Ga4PbCaO8 (Imm2) was studied in r2SCAN shifted to the HSE06 gap + SOC, where its refractive index at 589 nm (along a) equals 1.97, its refractive index at 589 nm (along b) equals 1.99 and its refractive index at 589 nm (along c) equals 1.96.